Simulation summary

orthorhombic IrBaAs₂ (Cmcm) | r²SCAN | real part of the relative permittivity at 633 nm: 1.5 | dielectric loss factor ε″ at 633 nm wavelength: 14
orthorhombic In₃Pt₂Pd₇ (Fmmm) | r²SCAN | real part of the relative permittivity at 633 nm: -6.3 | dielectric loss factor ε″ at 633 nm wavelength: 22
monoclinic Pd₂RuLa₄ (C2/m) | r²SCAN | real part of the relative permittivity at 633 nm: -1.9 | dielectric loss factor ε″ at 633 nm wavelength: 20
cubic Y₈S₇ (Fm3̄m) | r²SCAN | real part of the relative permittivity at 633 nm: -7.9 | dielectric loss factor ε″ at 633 nm wavelength: 6.4